Calculations on CaZrAs2 in R-3m with r2SCAN with the coupling to phonons yield a r2SCAN Sommerfeld coefficient of 1.31 mJ/(mol K²).
With DFT-r2SCAN, we obtain for tetragonal tin monophosphide (101) (top layer Sn, then P and, on the other side, top layer P, then Sn) a mean E_surf of 0.35 J/m^2 and an azimuthally averaged mean surface stress (tensile > 0) of 0.7 N/m.
Calculations on DyAu3Ga2 in P6/mmm with DFT-r2SCAN yield a magnetic moment of 0.75 μB/atom.
With DFT-HSE06, we obtain for KGaC2O6 in R-3 a theoretical min. direct gap of 6.657 eV.
Calculations on CsLaMgTe3 in Cmcm with r2SCAN+rVV10 yield a splitting of the top two valence bands of 0.00 eV.
Calculations on Zn(NO3)2·2H2O in P21/c with r2SCAN+rVV10 yield a H–O nearest-neighbor distance of 0.97 angstrom, a N–O nearest-neighbor distance of 1.22 angstrom and a Zn–O nearest-neighbor distance of 2.02 angstrom.
With r2SCAN+SOC, we obtain for electron transport in PbS3 in P21/m (remark: The undoped crystal's own electrons and holes change the coefficient by 10 μV/K or more up to 10¹⁸ per cm³ at 600 K and up to 10¹⁹ at 900 K, and the second set's often at heavier doping and lower temperature too. Those values hang on the gap, and on giving electrons and holes the same relaxation time. r2SCAN usually makes a gap too narrow. HSE06 gives these bands a gap of 0.60 eV) a highest power factor normalised by the relaxation time at 300 K of 5.3 ×10¹⁰ W/(m K² s), a highest power factor normalised by the relaxation time at 600 K of 14 ×10¹⁰ W/(m K² s) and a highest power factor normalised by the relaxation time at 900 K of 22 ×10¹⁰ W/(m K² s).
With r2SCAN+rVV10 with HSE06 band edges, we obtain for an O atom occupying a Cl lattice site in C8H14ClGaN6S2 in P-1 (atomic chemical potentials pinned by the products of host decomposition) a defect formation energy of the 0 charge state for E_F at the valence band edge of 1.87 eV and a defect formation energy of the -1 charge state for E_F at the valence band edge of 2.58 eV.
With DFT-r2SCAN, we obtain for Ba2PrRuO6 in C2/m (at 300 K) a lattice thermal conductivity κ_L in the a direction of 1.9 W/(m·K), a κ_L along b of 1.8 W/(m·K) and a c-axis lattice thermal conductivity of 2.0 W/(m·K).
Calculations on a neutral Hf vacancy in HfMn in Fd-3m (Hf-rich) with DFT-r2SCAN yield a defect formation energy without geometry optimisation of 3.56 eV and a change in net magnetic moment of 0.7 μB.
Calculations on InGaO3 II (-0.8% biaxial strain parallel to (11-20)) with DFT-PBEsol (remark: without LO-TO splitting) yield a highest Γ-point phonon frequency of 662 cm^-1.
Calculations on Sr2Ag4InBi3 in P-4m2 with DFT-HSE06 yield a theoretical energy band gap of 0.00 eV.
Calculations on zinc blende ZnS in F-43m with r2SCAN+rVV10 yield a mass per unit volume of 4.18 g/cm3, an energy above the convex hull of competing phases of -571 meV atom⁻¹ and an atomization energy per atom of 3.35 eV per atom. As measured, it has a density of 4.088 g/cm³ (sphalerite, at STP) and a cohesive energy of 609 kJ/mol (zinc blende).
Calculations on RbMnP in P4/nmm with r2SCAN+rVV10 shifted to the HSE06 gap yield a n(E ⊥ c) at 589 nm of 3.47 and a refractive index for 589 nm light polarised parallel to the c-axis of 2.89.
With r2SCAN+rVV10, we obtain for Y6C2N in C2/m a mass per unit volume of 4.76 g/cm3, an energy above the convex hull of competing phases of 21 meV atom⁻¹, an atomization energy per atom of 5.86 eV per atom and a density of states at the Fermi energy of 0.54 per eV per atom.
With r2SCAN+SOC, we obtain for Cs2AlH5 in P4/mmm a ΔH_f of -0.32 eV per atom.
Calculations on LaPd4In6 in P-6m2 with DFT-r2SCAN yield a bulk modulus K of 100 GPa.
Calculations on Sc4CPSe2 in P2/m with DFT-r2SCAN yield an elastic constant C44 of 81.2 GPa, an elastic constant C55 of 72.5 GPa, an elastic constant C66 of 79.3 GPa, an elastic constant C15 of -8.5 GPa, an elastic constant C25 of 14.9 GPa and an elastic constant C35 of -0.4 GPa.
With DFT-r2SCAN, we obtain for La2PdPt (011) in Amm2 (top layer Pd, then La) a work function φ of 3.58 eV.
With r2SCAN+SOC, we obtain for Zn2InVO6 in C2/c a r²SCAN bandgap including SOC of 2.82 eV.
Calculations on Cu2InSnSe4 in I-42m with r2SCAN+rVV10 yield a number of electrons in occupied 3d states per Cu atom of 9.8, a barycentre of the filled part of the Cu 3d band referenced to the Fermi energy of -2.48 eV, a number of electrons in occupied 5s states per In atom of 1.1, a barycentre of the filled part of the In 5s band referenced to the Fermi energy of -7.14 eV, a number of electrons in occupied 5p states per In atom of 1.6 and a number of electrons in occupied 5s states per Sn atom of 1.7.
With DFT-r2SCAN, we obtain for lanthanum(III) oxide (La2O3) in R-3c (600 K) a median heat-carrier MFP of 22 nm, a median heat-carrier speed of 2.4 km s⁻¹ and a median phonon lifetime (heat-carrying modes) of 6.6 ps.
With DFT-r2SCAN, we obtain for Mg16GaAl12 in Cm a shear modulus μ of 25.4 GPa, a Young modulus of 65.9 GPa, a Poisson's ratio σ of 0.30, a mass per unit volume of 2.29 g/cm3, a K of 54.6 GPa and a universal anisotropy index (5G_V/G_R + K_V/K_R − 6) of 0.49.
Calculations on BiAsS3 in Pnma with r2SCAN+rVV10 yield an elastic constant C11 of 25.3 GPa, an elastic constant C12 of 17.7 GPa, an elastic constant C13 of 20.0 GPa, an elastic constant C22 of 98.9 GPa, an elastic constant C23 of 20.6 GPa and an elastic constant C33 of 53.4 GPa.